DFT results

GeO2 (space group I41/amd) was studied in PET-OMat-S (machine-learned potential), where its unit cell volume equals 130.1 Å³ and its number of formula units Z equals 4. Within PBE, BaTaO3 (space group Pm-3m) is found to have a volume of the unit cell of 70.18 Å³ and a number of formula units Z of 1. Within r2SCAN+U, monoclinic Fe2MnLi3O6 (space group C2/m, monoclinic) is found to have a volume of the unit cell (24 atoms) of 219.1 Å³. Within r2SCAN+rVV10, monoclinic WBa2O3F4 (space group Cc, monoclinic) is found to have a unit cell volume (Z = 4) of 616.8 Å³ and a volume per atom of 15.42 Å³.